Calculated properties

Li4Se3S [P3m1] / DFT (PBEsol) / unit cell volume 144.1 Å³ / number of formula units Z 1
hexagonal CaCdPH [P6₃mc, #186] / PET-MAD-S 1.6 (machine-learned potential) / unit cell volume (Z = 2) 152.1 Å³
monoclinic SnSi₅Ge₅C [Cm, #8] / DFT (PBEsol) / unit cell volume 486.4 Å³ / number of formula units Z 2
tetragonal Pu₃Ge [P4mm, #99] / PET-OMat-S (machine-learned potential) (remark: doubtful) / unit cell volume 87.00 Å³ / number of formula units Z 1
monoclinic zirconium trisulfide [P2₁/m, #11] / optB86b-vdW / unit cell volume (Z = 2) 166.0 Å³ / volume per atom 20.75 Å³
cubic La₄SeS₃ [Pm-3m, #221] / DFT (r2SCAN) / unit cell volume 210.3 Å³ / number of formula units Z 1
orthorhombic magnesium fluoride [Pnma, #62] / r²SCAN+rVV10 / unit cell volume 268.3 Å³ / number of formula units Z 8
tetragonal Ag₅BiSeS₃ [P4/mbm, #127] / r²SCAN+rVV10 / unit cell volume 426.4 Å³ / number of formula units Z 2 / volume per atom 21.32 Å³
rhombohedral TlAsO₃ [R-3, #148] / r²SCAN+rVV10 / unit cell volume (hexagonal axes) 466.8 Å³ / number of formula units Z 6 / volume per atom 15.56 Å³
triclinic Mo₇TeO₂₄ [P1, #1] / DFT (r2SCAN) / unit cell volume 413.4 Å³ / number of atoms in the cell 32
tetragonal magnesium zirconate [I4/mcm, #140] / PET-MAD-S 1.6+D3(BJ) (machine-learned potential) / unit cell volume 247.0 Å³ / number of atoms in the cell 20
tetragonal Ir₂Cu₂Al₃ [I4mm, #107] / hybrid DFT (HSE06) / unit cell volume 184.2 Å³ / number of formula units Z 2
hexagonal Os₂B₃ [P6₃/mmc, #194] / r²SCAN+rVV10 / unit cell volume 95.10 Å³ / number of formula units Z 2
orthorhombic RbAuTlSb [Amm2, #38] / r²SCAN+rVV10 / unit cell volume (16 atoms) 521.0 Å³
triclinic Bi₂Cu₅B₄O₁₄ [P-1, #2] / r²SCAN+U / unit cell volume (Z = 1) 297.2 Å³ / volume per atom 11.89 Å³
TaNbC2 [P-6m2] / PET-MAD-S 1.6 (machine-learned potential) / unit cell volume (4 atoms) 52.35 Å³
1T-niobium ditelluride [P-3m1, #164] / r²SCAN+D3(BJ) / unit cell volume (3 atoms) 80.56 Å³ / volume per atom 26.85 Å³
cubic uranium oxysulphide [P2₁3, #198] / DFT (r2SCAN) / unit cell volume (Z = 4) 224.0 Å³
beta-tin Si [I41/amd] / PET-MAD-S 1.6 (machine-learned potential) / unit cell volume 60.94 Å³ / number of atoms in the cell 4
triclinic La₃Pt₃Ge [P-1, #2] / DFT (PBEsol) (remark: doubtful: it relaxed to a cell whose proportions differ from the given one's by over 8%) / unit cell volume (14 atoms) 323.5 Å³
tetragonal Eu₂Ti₂O₅ [P4/mmm, #123] / MACE-MPA-0 (machine-learned potential) / unit cell volume 118.5 Å³ / number of atoms in the cell 9
TaVS5 [Pm] / PET-MAD-S 1.6 (machine-learned potential) / unit cell volume 146.2 Å³ / number of atoms in the cell 7
rhombohedral NaNbN₂ [R-3m, #166] / PET-MAD-S 1.6 (machine-learned potential) / unit cell volume (hexagonal axes, 12 atoms) 142.6 Å³
tetragonal Ga₆P₃As₂Sb [P-4m2, #115] / TM / unit cell volume 265.4 Å³ / number of formula units Z 1